Calculated properties

compound, space group, functional, remark, result
HfZr3N4, P-6m2, r2SCAN, without LO-TO splitting, ω_max(Γ) 635 1/cm
CoMnNdSiC, C2/m, r2SCAN, 4f moments left out, net magnetic moment μ 0.0 μB per atom
AlZr3C, Cmcm, "r²SCAN, for the best-conducting or the mean polarisation", above a zero of ε1 at 1.76 eV that is too damped to count, lowest plasmon energy for the electric field along the most conductive direction or averaged over directions 17.04 eV
Sr(OH)2 (strontium hydroxide), P-3m1, optB86b-vdW, -, net magnetic moment μ 0.0 μB per atom
CdCs2I2Br2, Ama2, r²SCAN+rVV10, -, density 4.27 g/cm3; ΔE vs. competing phases 24 meV/atom; cohesive energy Ec 2.74 eV atom⁻¹
SnNa4Sb3, Pmm2, "r²SCAN+rVV10, from the optical spectrum", -, Drude plasma frequency 2.85 eV
NaBiF4, P3, G0W0 with spin-orbit coupling, -, calculated band-gap energy 6.9 eV
KSnBr3, Pna21, r²SCAN+rVV10, -, calculated band-gap energy 1.6 eV
Al3CuNi, P3m1, PBEsol, without LO-TO splitting, ω_max(Γ) 386 1/cm
Al2CuNi, P4/mmm, PBEsol, -, average volume per atom 12 Å³/atom
Al3Rh, Pm-3m, PBEsol, -, lowest zone-centre optic mode frequency (negative when imaginary) 140.3 1/cm
BiRh3Ca2, R-3m, r2SCAN, -, density 8.36 g/cm3; cohesive energy Ec 4.29 eV atom⁻¹; N(EF) 0.51 per eV per atom